First-principles data

When La2YTaO7 (Cmmm) is calculated with GGA-PBEsol, the maximum first-shell Y–neighbour separation r_max is 2.610 Å.